r2SCAN run on Y2CoZn (space group Amm2) finished: plasma energy = 2.15 eV, Fermi-surface rms average of vF = 2.50 ×10⁵ m/s, bulk resistivity × electron mean free path = 28.8 ×10⁻¹⁶ Ω m², minimum unscreened plasma frequency = 1.59 eV, maximum plasma frequency = 2.94 eV, resistivity–mean free path product along the best axis = 16.9 ×10⁻¹⁶ Ω m²
r²SCAN+D3(BJ)-ATM run on Ti3RuZn4 (space group P4/mmm) finished: heat of formation = -0.3 eV atom⁻¹
r2SCAN run on Co2ZnGa (space group P4/mmm) finished: heat of formation = -0.1 eV atom⁻¹
HSE06+D3(BJ) run on Na2PtI6 (space group R-3) finished: frequency of the lowest Γ-point optical mode (negative values denote imaginary frequencies) = 38.12 cm-1
r2SCAN run on Hf4TaN5 (space group I4/m) finished: heat of formation = -1.7 eV atom⁻¹
PBEsol run on CrB-type NbB (space group Cmcm), +2.25% (001) biaxial strain, out-of-plane dimension fixed finished: R(589 nm) = 51.65 %, n(589 nm) = 3.202, extinction coefficient at 589 nm = 2.972, n(193 nm) = 1.868, extinction coefficient at 193 nm = 2.399
r2SCAN run on AlC6As (space group P63mc) finished: density ρ = 2.10 g/cc, energy relative to the most stable decomposition products = 1141 meV/atom, atomisation energy per atom = 5.53 eV atom⁻¹
r2SCAN run on C2H6N4Se2 (space group P21/c), +1.5% (001) biaxial strain, out-of-plane dimension fixed finished: hole effective mass (harmonic mean over directions) = 1.427 m_0
HSE06 run on glassy Hf0.3333O0.6667, W incorporated on the Hf site (remark: this method failed its lab check; a learned potential made the glass) finished: standard deviation of the thermodynamic transition level ε(+2/+1) with respect to the VBM, over sites = 0.20 eV, standard deviation of the thermodynamic transition level ε(+1/0) with respect to the VBM, over sites = 0.21 eV, standard deviation of the thermodynamic transition level ε(0/-1) with respect to the VBM, over sites = 0.26 eV
r²SCAN+rVV10 run on NdMgBi2 (space group P4/nmm), spin-restricted finished: heat of formation = -0.7 eV atom⁻¹
r2SCAN run on SrMgSF2 (space group P4mm) finished: mean Bader basin volume V_Bader of Sr = 17.2 Å³, mean Bader basin volume V_Bader of Mg = 5.2 Å³, mean Bader basin volume V_Bader of S = 33.8 Å³, mean Bader basin volume V_Bader of F = 15.3 Å³
the study of adsorption in HSE06 (starting from r²SCAN's structures) run on La3Ga4 (space group Immm), (001) surface finished: E_ads(O) from HSE06 = -1.53 eV
r²SCAN with spin–orbit coupling run on Cu2HgSnS4 (space group Pmn21), p-type carriers (remark: The undoped crystal's own electrons and holes change the coefficient by 10 μV/K or more up to 10¹⁹ per cm³ at 300 K, up to 10²⁰ at 600 K and up to 10²⁰ at 900 K, and the second set's often at heavier doping and lower temperature too. Those values, of which some even have their sign reversed, hang on the gap, and on giving electrons and holes the same relaxation time. r2SCAN usually makes a gap too narrow. HSE06 gives these bands a gap of 0.74 eV) finished: max. power factor/τ (T = 300 K) = 9.9 ×10¹⁰ W/(m K² s), max. power factor/τ (T = 600 K) = 27 ×10¹⁰ W/(m K² s), max. power factor/τ (T = 900 K) = 39 ×10¹⁰ W/(m K² s)
HSE06 run on Hf3ZnO (space group Cmcm), using the Hf3NiO cell parameters finished: computed band gap Eg = 0.0 eV
r2SCAN run on HfVPd14 (space group P4/mmm) finished: magnetic moment per atom = 0.1 μB per atom
HSE06 with spin–orbit coupling run on Mg0.375Zn0.625O/ZnO on Cd0.125Zn0.875O(10−10) finished: conduction-band edge of the second layer above that of the first layer = -0.488 eV, computed bandgap of the first layer = 3.21 eV, computed bandgap of the second layer = 2.40 eV